Calculated properties

InGa5As2PSb3 (Cm) was studied in DFT (PBE), where its conventional cell volume equals 653.2 Å³, its number of atoms in the cell equals 24 and its volume per atom equals 27.21 Å³.
LaRhSi (P4/nmm) was studied in optPBE-vdW, where its volume of the conventional unit cell equals 128.2 Å³ and its number of atoms in the cell equals 6.
Within HSE06 hybrid DFT, Li6SbAs (P-6m2) is found to have a conventional cell volume of 141.3 Å³ and a number of formula units Z of 1.
Ag2(SH)Cl (#99) was studied in r²SCAN+rVV10, where its unit cell volume (5 atoms) equals 90.55 Å³ and its volume per atom equals 18.11 Å³.
SrIn2Ag (#123) was studied in PET-OMat-S (machine-learned potential), where its volume of the unit cell equals 106.0 Å³, its number of atoms in the cell equals 4 and its volume per atom equals 26.50 Å³.
Within PET-MAD-S 1.6 (machine-learned potential), B2 NbRu (Pm-3m) is found to have a volume of the conventional unit cell (2 atoms) of 31.78 Å³.
Y2RuIr (#225) was studied in r2SCAN meta-GGA, where its cell volume (Z = 4) equals 314.9 Å³.
Within DFT (PBEsol), Au4In4Te7Se (#8) is found to have a volume of the unit cell of 1041 Å³, a number of formula units Z of 2 and a volume per atom of 32.52 Å³.
RhAsS (Pca21) was studied in r2SCAN meta-GGA, where its cell volume V equals 196.0 Å³ and its number of formula units Z equals 4.
Au4N3Cl3 (#5) was studied in PET-OMat-S (machine-learned potential), where its volume of the conventional unit cell equals 397.1 Å³ and its number of formula units Z equals 2.
Within DFT (PBE), cadmium metastannate (#12) is found to have a cell volume (Z = 4) of 289.2 Å³.
lithium carbide (#71) was studied in r²SCAN+rVV10, where its volume of the unit cell (Z = 2) equals 92.24 Å³.
Within r2SCAN meta-GGA, NaO3At (#161) is found to have a volume of the conventional unit cell (hexagonal axes) of 450.4 Å³ and a number of atoms in the cell of 30.
BaCuScSe3 (Cmcm) was studied in r²SCAN+rVV10, where its unit-cell volume equals 569.3 Å³ and its number of atoms in the cell equals 24.
Within r2SCAN meta-GGA, CsIS2O (#8) is found to have a unit cell volume of 302.3 Å³, a number of atoms in the cell of 10 and a volume per atom of 30.23 Å³.
LiCuGa2S4 (#39) was studied in PET-OMat-S (machine-learned potential), where its conventional cell volume (32 atoms) equals 632.7 Å³.
InTiN2 (P3) was studied in r2SCAN meta-GGA, where its cell volume (Z = 19) equals 981.2 Å³.
Within r2SCAN meta-GGA, CaYNi4 (F-43m) is found to have a unit cell volume of 359.8 Å³, a number of atoms in the cell of 24 and a volume per atom of 14.99 Å³.
Within MACE-MPA-0 (machine-learned potential), Ru3Ni7 (#12) is found to have a volume of the conventional unit cell of 238.9 Å³ and a number of formula units Z of 2.
Sn3Pb (I-42d) was studied in HSE06 hybrid DFT, where its volume of the unit cell (16 atoms) equals 457.8 Å³.
Within spline MEAM (force field), Ta (Fm-3m) is found to have a cell volume V (4 atoms) of 77.80 Å³ and a volume per atom of 19.45 Å³.
L12 Ag3In was studied in r2SCAN meta-GGA, where its cell volume (Z = 1) equals 73.31 Å³.
CdHg3Se4 (#215) was studied in DFT-LDA, where its unit-cell volume equals 222.1 Å³ and its number of formula units Z equals 1.
Ta2NbRu2Cu (#99) was studied in PET-OMat-S (machine-learned potential) (remark: doubtful: it relaxed to a cell whose proportions differ from the given one's by over 8%), where its unit cell volume equals 94.49 Å³, its number of atoms in the cell equals 6 and its volume per atom equals 15.75 Å³.
Within r²SCAN+rVV10, BaAu2SiS4 (#23) is found to have a cell volume V (Z = 2) of 383.8 Å³ and a volume per atom of 23.99 Å³.
Within DFT (PBEsol), AgAuBr2 (#166) is found to have a conventional cell volume (hexagonal axes, 12 atoms) of 272.6 Å³.
B2 LaMg (#221) was studied in MS2, where its conventional cell volume (2 atoms) equals 60.92 Å³ and its volume per atom equals 30.46 Å³.
HAsOBr2 (#2) was studied in rev-vdW-DF2, where its cell volume V (Z = 2) equals 235.1 Å³ and its volume per atom equals 23.51 Å³.
marcasite-type RuP2 (Pnnm) was studied in HSE06 hybrid DFT, where its cell volume (6 atoms) equals 85.62 Å³.
Within WC, bismuth oxyselenide (#139) is found to have a cell volume V of 182.9 Å³ and a number of formula units Z of 2.
In2SnC (P63/mmc) was studied in r2SCAN meta-GGA, where its volume of the conventional unit cell (8 atoms) equals 159.2 Å³.
Sr4SO3 (#215) was studied in r2SCAN meta-GGA, where its volume of the unit cell equals 199.4 Å³, its number of formula units Z equals 1 and its volume per atom equals 24.93 Å³.